Calculated properties

crystal	space group	system	theory	long-wave refractive index by independent particles on HSE06's bands	long-wave birefringence by independent particles on HSE06's bands
AlLa3O6	Ia-3	wavelength: 193	HSE06 with independent particles, at long wavelengths	1.93	0.000